First-principles data

formula	space group	functional	result
Sr₂Ag₂F₇	C2/m, No. 12	r2SCAN meta-GGA	46 component of the elastic stiffness tensor in Voigt notation 1.5 GPa
Pr5C2Cl9	P-1	r2SCAN meta-GGA	11 component of the elastic stiffness tensor in Voigt notation 89.8 GPa; 12 component of the elastic stiffness tensor in Voigt notation 35.7 GPa; 13 component of the elastic stiffness tensor in Voigt notation 18.7 GPa; 22 component of the elastic stiffness tensor in Voigt notation 82.3 GPa; 23 component of the elastic stiffness tensor in Voigt notation 19.0 GPa; 33 component of the elastic stiffness tensor in Voigt notation 53.6 GPa
C₈H₂₀Cu₄N₂O₁₈P₄	P1̄, No. 2	r2SCAN+rVV10	44 component of the elastic stiffness tensor in Voigt notation 28.5 GPa; 55 component of the elastic stiffness tensor in Voigt notation 14.0 GPa; 66 component of the elastic stiffness tensor in Voigt notation 12.6 GPa; 14 component of the elastic stiffness tensor in Voigt notation -11.6 GPa; 15 component of the elastic stiffness tensor in Voigt notation 0.9 GPa; 16 component of the elastic stiffness tensor in Voigt notation -1.4 GPa
Sr₆PdCu	R3̄, No. 148	r2SCAN meta-GGA	11 component of the elastic stiffness tensor in Voigt notation 29.2 GPa; 12 component of the elastic stiffness tensor in Voigt notation 9.6 GPa; 13 component of the elastic stiffness tensor in Voigt notation 9.8 GPa; 33 component of the elastic stiffness tensor in Voigt notation 35.9 GPa; 44 component of the elastic stiffness tensor in Voigt notation 9.6 GPa; 14 component of the elastic stiffness tensor in Voigt notation -1.8 GPa
ScInCrF6	C2	r2SCAN+U and HSE06	46 component of the elastic stiffness tensor in Voigt notation -2.9 GPa
C₁₀H₄I₂O₃	P1̄, No. 2	r2SCAN+rVV10	44 component of the elastic stiffness tensor in Voigt notation 10.9 GPa; 55 component of the elastic stiffness tensor in Voigt notation 11.5 GPa; 66 component of the elastic stiffness tensor in Voigt notation 5.2 GPa; 14 component of the elastic stiffness tensor in Voigt notation 2.2 GPa; 15 component of the elastic stiffness tensor in Voigt notation 0.0 GPa; 16 component of the elastic stiffness tensor in Voigt notation 0.2 GPa
C₁₃H₁₃N₃OS	P2₁, No. 4	r2SCAN+rVV10	46 component of the elastic stiffness tensor in Voigt notation 0.2 GPa
BaPt₃In₂	P6/mmm, No. 191	r2SCAN meta-GGA	11 component of the elastic stiffness tensor in Voigt notation 160 GPa; 12 component of the elastic stiffness tensor in Voigt notation 59.2 GPa; 13 component of the elastic stiffness tensor in Voigt notation 90.0 GPa; 33 component of the elastic stiffness tensor in Voigt notation 241 GPa; 44 component of the elastic stiffness tensor in Voigt notation 48.2 GPa
BaSnV2O8	P-3	r2SCAN meta-GGA	15 component of the elastic stiffness tensor in Voigt notation -0.9 GPa
AgSnTeO₆	C2/c, No. 15	r2SCAN meta-GGA	46 component of the elastic stiffness tensor in Voigt notation -2.3 GPa
MgPtZn	Imma, No. 74	r2SCAN meta-GGA	44 component of the elastic stiffness tensor in Voigt notation 71.2 GPa; 55 component of the elastic stiffness tensor in Voigt notation 62.6 GPa; 66 component of the elastic stiffness tensor in Voigt notation 37.6 GPa
MnPt₆In	Fm3̄m, No. 225	r2SCAN meta-GGA	11 component of the elastic stiffness tensor in Voigt notation 290 GPa; 12 component of the elastic stiffness tensor in Voigt notation 185 GPa; 44 component of the elastic stiffness tensor in Voigt notation 91.6 GPa
NiCu3	I4/mmm	r2SCAN meta-GGA	11 component of the elastic stiffness tensor in Voigt notation 231 GPa; 12 component of the elastic stiffness tensor in Voigt notation 143 GPa; 13 component of the elastic stiffness tensor in Voigt notation 163 GPa; 33 component of the elastic stiffness tensor in Voigt notation 218 GPa; 44 component of the elastic stiffness tensor in Voigt notation 111 GPa; 66 component of the elastic stiffness tensor in Voigt notation 93.6 GPa
AlTaS₄	P2/m, No. 10	r2SCAN+rVV10	46 component of the elastic stiffness tensor in Voigt notation -1.8 GPa
Sr(PF6)F	P-1	r2SCAN meta-GGA	45 component of the elastic stiffness tensor in Voigt notation 0.7 GPa; 46 component of the elastic stiffness tensor in Voigt notation 2.3 GPa; 56 component of the elastic stiffness tensor in Voigt notation 5.1 GPa
Ta₄Nb₃W₂	C2/m, No. 12	r2SCAN meta-GGA	11 component of the elastic stiffness tensor in Voigt notation 285 GPa; 12 component of the elastic stiffness tensor in Voigt notation 166 GPa; 13 component of the elastic stiffness tensor in Voigt notation 178 GPa; 22 component of the elastic stiffness tensor in Voigt notation 307 GPa; 23 component of the elastic stiffness tensor in Voigt notation 173 GPa; 33 component of the elastic stiffness tensor in Voigt notation 296 GPa
ScVTe2O8	P21/c	r2SCAN+rVV10	11 component of the elastic stiffness tensor in Voigt notation 67.9 GPa; 12 component of the elastic stiffness tensor in Voigt notation 24.9 GPa; 13 component of the elastic stiffness tensor in Voigt notation 34.6 GPa; 22 component of the elastic stiffness tensor in Voigt notation 108 GPa; 23 component of the elastic stiffness tensor in Voigt notation 44.3 GPa; 33 component of the elastic stiffness tensor in Voigt notation 103 GPa
LaSc₂O₄	Cmcm, No. 63	r2SCAN meta-GGA	44 component of the elastic stiffness tensor in Voigt notation 93.9 GPa; 55 component of the elastic stiffness tensor in Voigt notation 84.2 GPa; 66 component of the elastic stiffness tensor in Voigt notation 105 GPa
CaPtAl₁₁	C2/m, No. 12	r2SCAN meta-GGA	44 component of the elastic stiffness tensor in Voigt notation 41.4 GPa; 55 component of the elastic stiffness tensor in Voigt notation 37.6 GPa; 66 component of the elastic stiffness tensor in Voigt notation 40.4 GPa; 15 component of the elastic stiffness tensor in Voigt notation -0.9 GPa; 25 component of the elastic stiffness tensor in Voigt notation -9.8 GPa; 35 component of the elastic stiffness tensor in Voigt notation 2.1 GPa
Y₂O₂(CN₂)	P3̄m1, No. 164	r2SCAN meta-GGA	11 component of the elastic stiffness tensor in Voigt notation 192 GPa; 12 component of the elastic stiffness tensor in Voigt notation 93.3 GPa; 13 component of the elastic stiffness tensor in Voigt notation 88.7 GPa; 33 component of the elastic stiffness tensor in Voigt notation 246 GPa; 44 component of the elastic stiffness tensor in Voigt notation 9.6 GPa; 14 component of the elastic stiffness tensor in Voigt notation -3.4 GPa
Co₂PdP	Cmcm, No. 63	r2SCAN meta-GGA	11 component of the elastic stiffness tensor in Voigt notation 269 GPa; 12 component of the elastic stiffness tensor in Voigt notation 130 GPa; 13 component of the elastic stiffness tensor in Voigt notation 178 GPa; 22 component of the elastic stiffness tensor in Voigt notation 253 GPa; 23 component of the elastic stiffness tensor in Voigt notation 172 GPa; 33 component of the elastic stiffness tensor in Voigt notation 302 GPa
Ni7PtSi8	P-1	r2SCAN meta-GGA	11 component of the elastic stiffness tensor in Voigt notation 323 GPa; 12 component of the elastic stiffness tensor in Voigt notation 53.7 GPa; 13 component of the elastic stiffness tensor in Voigt notation 159 GPa; 22 component of the elastic stiffness tensor in Voigt notation 333 GPa; 23 component of the elastic stiffness tensor in Voigt notation 166 GPa; 33 component of the elastic stiffness tensor in Voigt notation 235 GPa
Ca4SbAsO	I4mm	r2SCAN meta-GGA	11 component of the elastic stiffness tensor in Voigt notation 118 GPa; 12 component of the elastic stiffness tensor in Voigt notation 28.0 GPa; 13 component of the elastic stiffness tensor in Voigt notation 27.6 GPa; 33 component of the elastic stiffness tensor in Voigt notation 88.7 GPa; 44 component of the elastic stiffness tensor in Voigt notation 36.3 GPa; 66 component of the elastic stiffness tensor in Voigt notation 43.9 GPa
Hf2SeS3	P-3m1	r2SCAN+rVV10	11 component of the elastic stiffness tensor in Voigt notation 145 GPa; 12 component of the elastic stiffness tensor in Voigt notation 27.5 GPa; 13 component of the elastic stiffness tensor in Voigt notation 8.1 GPa; 33 component of the elastic stiffness tensor in Voigt notation 36.0 GPa; 44 component of the elastic stiffness tensor in Voigt notation 10.1 GPa; 14 component of the elastic stiffness tensor in Voigt notation 3.0 GPa
CuAu I	-	r2SCAN meta-GGA	11 component of the elastic stiffness tensor in Voigt notation 174 GPa; 12 component of the elastic stiffness tensor in Voigt notation 149 GPa; 13 component of the elastic stiffness tensor in Voigt notation 153 GPa; 33 component of the elastic stiffness tensor in Voigt notation 166 GPa; 44 component of the elastic stiffness tensor in Voigt notation 66.8 GPa; 66 component of the elastic stiffness tensor in Voigt notation 38.8 GPa
Hf₂In	I4/mmm, No. 139	r2SCAN meta-GGA	11 component of the elastic stiffness tensor in Voigt notation 198 GPa; 12 component of the elastic stiffness tensor in Voigt notation 17.7 GPa; 13 component of the elastic stiffness tensor in Voigt notation 69.6 GPa; 33 component of the elastic stiffness tensor in Voigt notation 171 GPa; 44 component of the elastic stiffness tensor in Voigt notation 67.4 GPa; 66 component of the elastic stiffness tensor in Voigt notation -0.4 GPa
Fe₅Cr(PO₄)₆	R3, No. 146	r2SCAN+U	11 component of the elastic stiffness tensor in Voigt notation 261 GPa; 12 component of the elastic stiffness tensor in Voigt notation 136 GPa; 13 component of the elastic stiffness tensor in Voigt notation 104 GPa; 33 component of the elastic stiffness tensor in Voigt notation 219 GPa; 44 component of the elastic stiffness tensor in Voigt notation 56.3 GPa; 14 component of the elastic stiffness tensor in Voigt notation 2.6 GPa
C12H8CuN5S2	P-1	r2SCAN+rVV10	11 component of the elastic stiffness tensor in Voigt notation 39.3 GPa; 12 component of the elastic stiffness tensor in Voigt notation 12.3 GPa; 13 component of the elastic stiffness tensor in Voigt notation 5.9 GPa; 22 component of the elastic stiffness tensor in Voigt notation 20.6 GPa; 23 component of the elastic stiffness tensor in Voigt notation 9.4 GPa; 33 component of the elastic stiffness tensor in Voigt notation 20.9 GPa
MgGa₆Al	P4/mmm, No. 123	r2SCAN meta-GGA	11 component of the elastic stiffness tensor in Voigt notation 68.2 GPa; 12 component of the elastic stiffness tensor in Voigt notation 63.5 GPa; 13 component of the elastic stiffness tensor in Voigt notation 50.4 GPa; 33 component of the elastic stiffness tensor in Voigt notation 83.8 GPa; 44 component of the elastic stiffness tensor in Voigt notation 13.2 GPa; 66 component of the elastic stiffness tensor in Voigt notation 11.5 GPa
SrSn	Pnma, No. 62	r2SCAN meta-GGA	44 component of the elastic stiffness tensor in Voigt notation 25.9 GPa; 55 component of the elastic stiffness tensor in Voigt notation 21.1 GPa; 66 component of the elastic stiffness tensor in Voigt notation 31.7 GPa
Ti₂Cu₂In	P4/mbm, No. 127	r2SCAN meta-GGA	11 component of the elastic stiffness tensor in Voigt notation 217 GPa; 12 component of the elastic stiffness tensor in Voigt notation 73.0 GPa; 13 component of the elastic stiffness tensor in Voigt notation 99.2 GPa; 33 component of the elastic stiffness tensor in Voigt notation 177 GPa; 44 component of the elastic stiffness tensor in Voigt notation 88.9 GPa; 66 component of the elastic stiffness tensor in Voigt notation 77.2 GPa
C₁₀H₇Cl₂NO	P1̄, No. 2	r2SCAN+rVV10	45 component of the elastic stiffness tensor in Voigt notation -0.1 GPa; 46 component of the elastic stiffness tensor in Voigt notation -0.3 GPa; 56 component of the elastic stiffness tensor in Voigt notation 1.3 GPa